La2PtZn3Al4 in P-4m2 by r²SCAN → closest Pt–Al contact distance 2.52 Å, closest Zn–Al contact distance 2.52 Å, closest La–Zn contact distance 3.29 Å
V2O3F3 in P1 by r2SCAN+U → C44 52.9 GPa, C55 49.6 GPa, C66 51.6 GPa, C14 20.9 GPa, C15 -5.4 GPa, C16 -5.7 GPa
monoclinic CuP2TeO8 in P21/m by HSE → calculated energy gap 4.08 eV
hexagonal Zr3Al3Si2 in P-62m by r²SCAN → Fermi-level DOS projected onto Zr 4d orbitals (per eV per Zr atom) 0.99, Fermi-level DOS projected onto Al 3p orbitals (per eV per Al atom) 0.12, Fermi-level DOS projected onto Si 3p orbitals (per eV per Si atom) 0.064
triclinic PaHBr6 in P-1 by r2SCAN+rVV10 → formation energy per atom -1.22 eV atom⁻¹
Cu2NiO2 in C2/c by r2SCAN+U → pressure derivative of the band gap 22.1 meV/GPa, calculated volume deformation potential of the band gap aV -1.30 eV, volume scaling exponent of the magnetic moment 0.12, B 58.6 GPa
Nb2Te3 in C2/m by SCAN+rVV10 (remark: doubtful: it includes the strain energy of another functional's geometry) → formation energy per atom -0.47 eV atom⁻¹
rhombohedral SrBi2ZrO6 in R3, under 4 GPa by MACE-MPA-0+D3(BJ) (machine-learned potential) → cell volume per atom 15.3 Å³ per atom
triclinic K2Co(SeO4)2·2H2O in P-1 by r2SCAN+U → closest H–O contact distance 0.98 Å, closest Se–O contact distance 1.63 Å, closest Co–O contact distance 2.09 Å, closest K–O contact distance 2.73 Å
tetragonal NaBiCd2F8 in I4/mmm by r²SCAN → energy separation ΔE to the next valence band 1.14 eV
trigonal ordered SnZn0.5Cd0.5Te2 in P3m1, periodic 1/1 multilayer by rev-vdW-DF2 → cell volume per atom 34.9 Å³ per atom
monoclinic MnGaP2O8 in C2, with the lattice vectors of AlGaP2O8 by GGA-PBEsol → softest optical mode frequency at q = 0 (negative if unstable) 58.85 cm-1